Calculated properties

crystal  space group  theory  average volume per atom [Å³/atom]
In2NAs  R3m  PBEsol  21.2